{"compound": "Cd4ZnO5", "space_group": "I-4", "method": "DFT (r2SCAN)", "lattice contribution to the thermal conductivity along a at room temperature (Boltzmann transport, r2SCAN functional) [W m-1 K-1]": 8.01, "lattice contribution to the thermal conductivity along b at room temperature (Boltzmann transport, r2SCAN meta-GGA) [W m-1 K-1]": 8.01, "r2SCAN BTE lattice thermal conductivity along c at room temperature [W m-1 K-1]": 7.49, "thermal-conductivity-weighted median phonon mean free path at room temperature from r2SCAN BTE calculations [nm]": 59.9, "r2SCAN-BTE orientationally averaged lattice thermal conductivity at room temperature in the isotopically pure limit [W m-1 K-1]": 8.00, "4-phonon to total scattering rate ratio τ_4ph⁻¹/τ_tot⁻¹ for heat-carrying modes at room temperature (r2SCAN) [%]": 14.4}
{"compound": "Zn2AuInSn2Te8", "space_group": "P222, #16", "method": "r2SCAN+rVV10", "lattice contribution to the thermal conductivity along a at room temperature (Boltzmann transport, r2SCAN functional) [W m-1 K-1]": 1.18, "lattice contribution to the thermal conductivity along b at room temperature (Boltzmann transport, r2SCAN meta-GGA) [W m-1 K-1]": 1.05, "r2SCAN BTE lattice thermal conductivity along c at room temperature [W m-1 K-1]": 0.97, "thermal-conductivity-weighted median phonon mean free path at room temperature from r2SCAN BTE calculations [nm]": 24.6, "r2SCAN-BTE orientationally averaged lattice thermal conductivity at room temperature in the isotopically pure limit [W m-1 K-1]": 1.08, "τ_4ph⁻¹/τ_tot⁻¹ for heat-carrying modes (r2SCAN-BTE, T = 300 K) [%]": 19.0}
{"compound": "KIrSe2", "space_group": "P-3m1", "method": "DFT (r2SCAN)", "lattice contribution to the thermal conductivity along a at room temperature (Boltzmann transport, r2SCAN functional) [W m-1 K-1]": 12.26, "lattice contribution to the thermal conductivity along b at room temperature (Boltzmann transport, r2SCAN meta-GGA) [W m-1 K-1]": 12.26, "r2SCAN BTE lattice thermal conductivity along c at room temperature [W m-1 K-1]": 2.27, "thermal-conductivity-weighted median phonon mean free path at room temperature from r2SCAN BTE calculations [nm]": 36.7, "r2SCAN-BTE orientationally averaged lattice thermal conductivity at room temperature in the isotopically pure limit [W m-1 K-1]": 9.11, "τ_4ph⁻¹/τ_tot⁻¹ for heat-carrying modes (r2SCAN-BTE, T = 300 K) [%]": 8.3}
{"compound": "Cu2ZnSiSe3S", "space_group": "Cm", "method": "DFT (r2SCAN)", "lattice contribution to the thermal conductivity along a at room temperature (Boltzmann transport, r2SCAN functional) [W m-1 K-1]": 5.29, "lattice contribution to the thermal conductivity along b at room temperature (Boltzmann transport, r2SCAN meta-GGA) [W m-1 K-1]": 5.25, "r2SCAN BTE lattice thermal conductivity along c at room temperature [W m-1 K-1]": 5.24, "thermal-conductivity-weighted median phonon mean free path at room temperature from r2SCAN BTE calculations [nm]": 163.4, "r2SCAN-BTE orientationally averaged lattice thermal conductivity at room temperature in the isotopically pure limit [W m-1 K-1]": 5.35, "τ_4ph⁻¹/τ_tot⁻¹ for heat-carrying modes (r2SCAN-BTE, T = 300 K) [%]": 11.4}